Y3Ir2RhZn3 (space group P-62m) by r2SCAN -> a 7.102 Å, cell length c 3.886 Å